Simulation summary

## In3BN2P2 in P-4m2
DFT-PBEsol results
theoretical band gap: 0.00 eV